We ran DFT (r2SCAN) on Pt3PdLa2Sb4 in P-4m2 and found that its main component V_zz of the EFG tensor at La is -0.82 ×10²¹ V/m², its EFG asymmetry parameter η at the La site is 0.95, its magnitude of C_Q(La) is 4.10 MHz, its highest zero-field quadrupole resonance frequency of the La nuclei is 0.794 MHz, its main component V_zz of the EFG tensor at Pd is -2.37 ×10²¹ V/m² and its EFG asymmetry parameter η at the Pd site is 0.00. When WZnCa2O6 in C2/m is calculated with DFT (r2SCAN), the computed VBM–CBM gap is 3.34 eV. We ran DFT (r2SCAN) on MnCa7N6 in Pbcn and found that its hole effective mass along [100] is 4.5 mₑ, its hole effective mass along the b axis is 11 mₑ and its effective hole mass along the crystallographic c axis is 12 mₑ. We ran DFT (r2SCAN) on eta-Ni2Nb4C and found that its vibrational free energy at 50 K is 45 meV per atom, its vibrational free energy at 100 K is 43 meV per atom, its vibrational free energy at 200 K is 28 meV per atom, its vibrational free energy at 298 K is 5 meV per atom, its vibrational free energy at 600 K is -108 meV per atom and its vibrational free energy at 1000 K is -316 meV per atom. When ZrSc3Li3Se8 in R-3m is calculated with DFT (r2SCAN) (remark: without LO-TO splitting), the ω_max(Γ) is 323 cm-1. We ran r²SCAN+D3(BJ) on Hf2TiSe4Te2 in Cm and found that its E_f is -1.27 eV per atom. When CoIrMnGe in F-43m is calculated with DFT-LDA, the N(E) within ~0.2 eV of E_F is 0.424 states/eV per atom, the Fermi velocity averaged over the Fermi surface is 3.893 10⁵ m/s, the spin polarisation in the vicinity of the Fermi level is 24.26 %, the shear modulus (VRH average) is 75.37 GPa, the VRH-averaged elastic modulus E is 205.7 GPa and the single-crystal elastic constant C11 is 312.0 GPa. When Ni6Ge2H in Fm-3m is calculated with DFT (r2SCAN), the N_3d(E_F) of Ni in states/(eV·Ni atom) is 0.42, the N_4s(E_F) of Ge in states/(eV·Ge atom) is 0.005, the N_4p(E_F) of Ge in states/(eV·Ge atom) is 0.31 and the N_1s(E_F) of H in states/(eV·H atom) is 0.016. When the (101) surface of GeTcO4 in P21/c is calculated with DFT (r2SCAN), the surface formation energy is 1.48 J/m^2. When Pd3Se2 in R32 is calculated with DFT (r2SCAN), the EPC constant λ is 0.25, the proportion of the total e-ph coupling strength λ carried by the three lowest-lying branches is 28 %, the T_c is 0.00 K, the superconducting critical temperature T_c (anisotropic calculation) is 0.00 K, the renormalized Sommerfeld coefficient γ_0(1 + λ_ep) is 5.4 mJ/(K² mol of formula units) and the spin-summed density of states at the Fermi energy is 0.37 per eV per atom. We ran hybrid DFT (HSE06) on Ga2CuAsTe2 in I-4m2 and found that its computed direct band gap is 0.87 eV and its computed electronic band gap E_g with SOC included is 0.67 eV. We ran DFT (r2SCAN) on AlGaPd2Sr in P4/nmm and found that its main component V_zz of the EFG tensor at Sr is 0.73 ×10²¹ V/m², its EFG asymmetry parameter η at the Sr site is 0.00, its magnitude of C_Q(Sr) is 5.36 MHz, its highest zero-field quadrupole resonance frequency of the Sr nuclei is 0.893 MHz, its main component V_zz of the EFG tensor at Ga is 0.82 ×10²¹ V/m² and its EFG asymmetry parameter η at the Ga site is 0.00. We ran r²SCAN+rVV10 on C16H12N2O5Zn in P21 and found that its energy above the ground-state hull is 189 meV per atom, its crystal binding energy relative to isolated atoms is 5.24 eV per atom and its theoretical density is 1.79 g/cc. When SnNi2Pu2 in P4/mbm is calculated with DFT (r2SCAN), the Bader partial charge averaged over Pu sites is 1.11 e, the Bader partial charge averaged over Ni sites is -0.82 e and the Bader partial charge averaged over Sn sites is -0.57 e. When Be2Zn2MgTe5 in R3m is calculated with r²SCAN+rVV10, the magnetization M is 0.00 μB/atom. When NbTiCu6S8 in P-4m2 is calculated with DFT (r2SCAN), the elastic stiffness constant C11 is 70.9 GPa, the elastic stiffness constant C12 is 36.3 GPa, the elastic stiffness constant C13 is 15.8 GPa, the elastic stiffness constant C33 is 93.3 GPa, the elastic stiffness constant C44 is 18.4 GPa and the elastic stiffness constant C66 is 38.0 GPa.